Calculated properties

β-Ga2O3, C–C complex (C_O–C_O) by HSE (remark: C_O–C_O(+4) may not be converged; the host may rearrange around C_O–C_O(+4)) -> binding energy (positive = bound) for (C_O–C_O)^4+ from C_O^0 + C_O^4+ 2.07 eV